First-principles data

[Eliashberg theory (on r2SCAN's linear response, with PBEsol's spin-orbit correction)] ScPt2Si (space group Cmcm): Sommerfeld coefficient γ (r2SCAN, SOC-corrected where applicable) = 3.13 mJ/(mol K²), anisotropic Eliashberg T_c (r2SCAN, with any spin-orbit correction) = 0.3 K, electron-phonon coupling constant λ = 0.365, r2SCAN superconducting transition temperature from isotropic Eliashberg theory including any spin-orbit correction = 0.0 K, electron–phonon coupling constant times mean square phonon energy (r2SCAN, including any spin–orbit correction) = 135 meV², ω_ln = 12.0 meV
[r2SCAN with the coupling to phonons] CrAlB (space group Cmcm), spin-orbit: if heavy: Sommerfeld coefficient γ (r2SCAN, SOC-corrected where applicable) = 2.35 mJ/(mol K²)
[r2SCAN with the coupling to phonons] tetragonal NiCoNb4 (space group P4/mcc), spin-orbit: if heavy: Sommerfeld coefficient γ (r2SCAN, SOC-corrected where applicable) = 21.68 mJ/(mol K²)
[r2SCAN with the coupling to phonons] TiNb3V7Mo (space group Cm): Sommerfeld coefficient γ (r2SCAN, SOC-corrected where applicable) = 35.36 mJ/(mol K²)
[r2SCAN with the coupling to phonons] monoclinic VTi4C4 (space group C2/m), spin-orbit: if heavy: Sommerfeld coefficient γ (r2SCAN, SOC-corrected where applicable) = 8.81 mJ/(mol K²)
[r2SCAN with the coupling to phonons] tetragonal Zn2La4O (space group I4/mmm): Sommerfeld coefficient γ (r2SCAN, SOC-corrected where applicable) = 8.68 mJ/(mol K²)
[Eliashberg theory (on r2SCAN's linear response, with PBEsol's spin-orbit correction)] Ir3Te8 (space group R-3): Sommerfeld coefficient γ (r2SCAN, SOC-corrected where applicable) = 12.87 mJ/(mol K²), anisotropic Eliashberg T_c (r2SCAN, with any spin-orbit correction) = 2.4 K, electron-phonon coupling constant λ = 0.59, isotropic Migdal–Eliashberg critical temperature = 1.6 K, spread of the SC gap Δ(k) over the FS (r2SCAN, incl. any SOC correction) = 126 %, clean-limit London penetration depth (r2SCAN, with any spin-orbit correction) = 107 nm
[r2SCAN with the coupling to phonons] hexagonal Ti4SiAs3 (space group P-6m2), spin-orbit: if heavy: Sommerfeld coefficient γ (r2SCAN, SOC-corrected where applicable) = 14.04 mJ/(mol K²)